Crystal, Symmetry, Theory, Result
cubic KBH₄, "F4̄3m, No. 216", DFT (PBE), volume of the conventional unit cell (24 atoms) 303.8 Å³; volume per atom 12.66 Å³
Zr₃N₄, "C2/m, No. 12", r2SCAN meta-GGA, volume of the unit cell 344.7 Å³; number of formula units Z 4